First-principles data

beta-dimolybdenum nitride by optB88-vdW => volume of the conventional unit cell (12 atoms) 145.7 Å³
Cd3Hg3Se2Te4 (space group #21) by PBEsol+D3(BJ) => unit cell volume 758.1 Å³, number of formula units Z 2
Ag2CdSiSe4 (space group #121) by r²SCANh => conventional cell volume 410.4 Å³, number of formula units Z 2, volume per atom 25.65 Å³
gadolinium iron iodide Gd7FeI12 (space group #148) by r²SCAN+rVV10 => conventional cell volume (hexagonal axes) 2189 Å³, number of atoms in the cell 60, volume per atom 36.49 Å³
orthorhombic zinc germanium nitride by r²SCAN => volume of the unit cell 181.6 Å³, number of atoms in the cell 16
Ta-Ru-Ti compound Ta3Ru4Ti (space group #139) by HSE06 => cell volume V 244.2 Å³, number of formula units Z 2
strontium chromium sulfide Sr3CrS5 (space group #193) by r²SCAN => volume of the unit cell 397.3 Å³, number of formula units Z 2
Fr2AgAsI6 (space group #225) by r²SCAN+rVV10 => conventional cell volume (40 atoms) 1591 Å³
ZrRhGe (space group Pnma) by PBEsol => cell volume 196.9 Å³, number of atoms in the cell 12
potassium yttrium iron chloride KYFeCl6 (space group #149) by r²SCAN => volume of the unit cell (Z = 1) 261.8 Å³
lead strontium sulfide Pb2SrS3 (space group #71) by r²SCAN+rVV10 => unit-cell volume 319.4 Å³, number of formula units Z 2
Y2MnSbO7 (space group C2/m) by r²SCAN => unit cell volume (Z = 4) 535.0 Å³
CsSnI2Cl (space group #123) by PET-OMAD-S (machine-learned potential) => volume of the conventional unit cell 206.9 Å³, number of atoms in the cell 5
TlHS (space group #87) by HSE06 => cell volume V (24 atoms) 543.8 Å³, volume per atom 22.66 Å³
In2AsAl2P5 (space group #119) by r²SCAN => unit cell volume 454.4 Å³, number of atoms in the cell 20, volume per atom 22.72 Å³
SrSc2TiO6 (space group P4/mmm) by r²SCAN => unit cell volume 125.1 Å³, number of formula units Z 1, volume per atom 12.51 Å³
RbTlPb2F6 (space group Pmc21) by r²SCAN+rVV10 => unit cell volume (20 atoms) 381.0 Å³, volume per atom 19.05 Å³
bismuth telluride (Bi2Te3) (space group #62) by HSE06+D3 => unit cell volume (20 atoms) 639.8 Å³
aluminum zirconium oxide Al2ZrO5 (space group #63) by rigid-ion Morse (force field) => cell volume (Z = 4) 358.9 Å³
PbTiO2S (space group #38) by SevenNet-l3i5 (machine-learned potential) => cell volume 161.8 Å³, number of atoms in the cell 10, volume per atom 16.18 Å³
magnesium zinc selenide Mg3Zn4Se7 (space group #160) by HSE06 => unit-cell volume (hexagonal axes) 1029 Å³, number of atoms in the cell 42
CsK2Br3 (space group Immm) by r²SCAN => conventional cell volume (12 atoms) 487.0 Å³
CSi4 (space group #141) by r²SCAN => unit cell volume 315.2 Å³, number of formula units Z 4
In5AlP4Sb2 (space group Pm) by SG4 => cell volume 327.2 Å³, number of atoms in the cell 12
Na2NiP2O7 (space group #2) by r²SCAN => cell volume 270.0 Å³, number of formula units Z 2
tin monosulfide (SnS) (space group #194) by LDA => volume of the unit cell (4 atoms) 91.96 Å³, volume per atom 22.99 Å³
LiBrO3 (space group #173) by r²SCAN => conventional cell volume (10 atoms) 128.5 Å³
zirconium titanium nitride Zr2TiN (space group #166) by r²SCAN => unit cell volume (hexagonal axes, 12 atoms) 204.4 Å³, volume per atom 17.03 Å³
lead dioxide (PbO2) (space group #141) by r²SCAN => unit cell volume 192.1 Å³, number of atoms in the cell 12
Hf3ZrNb4N8 (space group P-6m2) by PET-MAD-S 1.6 (machine-learned potential) => volume of the conventional unit cell 178.0 Å³, number of formula units Z 1
GeSiN2O (space group #9) by PBEsol => unit cell volume (20 atoms) 257.8 Å³
rutile vanadium dioxide by PET-OMat-S (machine-learned potential) (remark: doubtful: it relaxed to a cell whose proportions differ from the given one's by over 8%) => cell volume (Z = 2) 61.82 Å³, volume per atom 10.30 Å³